DFT results

Q: What does r2SCAN+rVV10 give for Cs2HgCdCl6 [Fm-3m]?
A: The unit cell volume is 1158 Å³ and the number of formula units Z is 4.

Task: estimate the DFT (r2SCAN) result for La5MgIn4 [P4/mmm].
Answer: unit cell volume 312.1 Å³ and number of formula units Z 1

Q: What does DFT (PBEsol) give for ZrTiTa₂Mo₆ [Amm2]?
A: The unit cell volume is 325.2 Å³ and the number of formula units Z is 2.

Task: estimate the DFT (r2SCAN) result for NaBCl4 [Cmcm].
Answer: unit cell volume 568.8 Å³ and number of formula units Z 4

Q: What does DFT (r2SCAN) give for CaNiCu [Cm]?
A: The unit cell volume is 218.5 Å³ and the number of atoms in the cell is 12.

Task: estimate the r2SCAN+rVV10 result for ilmenite-type calcium stannate.
Answer: unit cell volume (hexagonal axes) 398.9 Å³, number of formula units Z 6 and volume per atom 13.30 Å³

Task: estimate the DFT (PBEsol) result for NbNi₅ [C2/m].
Answer: unit cell volume (12 atoms) 136.6 Å³

Task: estimate the MS2 result for Li₂PbSbBi [P4mm].
Answer: unit cell volume (Z = 1) 138.1 Å³

Q: What does DFT (r2SCAN) give for Li₃Sn₃AsP₂ [P31m]?
A: The unit cell volume (Z = 1) is 210.5 Å³.

Task: estimate the DFT (r2SCAN) result for KLa(CO₃)₂ [C2/c].
Answer: unit cell volume (40 atoms) 575.2 Å³ and volume per atom 14.38 Å³

Task: estimate the vdW-DF-C09 result for Li₆NbAsO₈ [P2].
Answer: unit cell volume 145.0 Å³, number of atoms in the cell 16 and volume per atom 9.063 Å³

Q: What does DFT (r2SCAN) give for Rh₂PdSn [P4/mmm]?
A: The unit cell volume (4 atoms) is 61.52 Å³.

Task: estimate the r2SCAN+D4 result for MnGeO3 [Pbca].
Answer: unit cell volume 966.4 Å³, number of formula units Z 16 and volume per atom 12.08 Å³

Q: What does r2SCAN+rVV10 give for Cs₅AuP₂ [P6₃/mmc]?
A: The unit cell volume (16 atoms) is 630.2 Å³ and the volume per atom is 39.39 Å³.

Q: What does r2SCAN+U give for Zn₂CrF₆ [P2₁/c]?
A: The unit cell volume is 226.1 Å³ and the number of formula units Z is 2.

Q: What does PET-OMAD-S (machine-learned potential) give for α-magnesium bismuthide [P3̄m1]?
A: The unit cell volume (Z = 1) is 137.8 Å³.

Q: What does PBE+D3 give for CdBiO₂Br [P2₁/m]?
A: The unit cell volume (10 atoms) is 210.0 Å³.

Q: What does SevenNet-l3i5 (machine-learned potential) give for Hf₂CN [Pm]?
A: The unit cell volume is 145.8 Å³ and the number of atoms in the cell is 12.

Q: What does r2SCAN+rVV10 give for Ni₆InTe [P6̄m2]?
A: The unit cell volume is 99.76 Å³, the number of atoms in the cell is 8 and the volume per atom is 12.47 Å³.

Task: estimate the r2SCAN+D3(BJ) result for zinc oxide [P6₃/mmc].
Answer: unit cell volume (Z = 2) 54.43 Å³ and volume per atom 13.61 Å³

Task: estimate the DFT (PBEsol) result for CsLiAu2S2 [Cccm].
Answer: unit cell volume 594.0 Å³, number of formula units Z 4 and volume per atom 24.75 Å³

Q: What does hybrid DFT (HSE06) give for CdHgZn2Te4 [P-42m]?
A: The unit cell volume is 256.4 Å³ and the number of formula units Z is 1.

Q: What does DFT (LDA) give for α-MgCl2 [R-3m]?
A: The unit cell volume (hexagonal axes) is 184.5 Å³ and the number of formula units Z is 3.

Q: What does r2SCAN+rVV10 give for Hg2Sn3Se8 [C2/m]?
A: The unit cell volume (Z = 2) is 686.7 Å³.

Q: What does revPBE give for anatase titanium dioxide?
A: The unit cell volume (Z = 4) is 142.4 Å³.

Task: estimate the r2SCAN+U result for ZnFeTi(PO₄)₃ [R3c].
Answer: unit cell volume (hexagonal axes) 1300 Å³ and number of formula units Z 6

Q: What does r2SCAN+rVV10 give for Pd₂Ge [I4/mmm]?
A: The unit cell volume (6 atoms) is 97.42 Å³.

Task: estimate the DFT (r2SCAN) result for Ti4NiPd [P4/mmm].
Answer: unit cell volume 91.14 Å³, number of formula units Z 1 and volume per atom 15.19 Å³

Q: What does DFT (r2SCAN) give for Al₂(CN₂)₃ [C2/m]?
A: The unit cell volume is 232.3 Å³, the number of atoms in the cell is 22 and the volume per atom is 10.56 Å³.

Task: estimate the MACE-MPA-0 (machine-learned potential) result for AlSc3O6 [R3].
Answer: unit cell volume (hexagonal axes) 331.8 Å³ and number of atoms in the cell 30

Task: estimate the hybrid DFT (HSE06) result for bismuth oxide [I2₁3].
Answer: unit cell volume 1464 Å³ and number of atoms in the cell 80

Q: What does hybrid DFT (HSE06) give for In₂LaPt [Cmcm]?
A: The unit cell volume (Z = 4) is 379.5 Å³.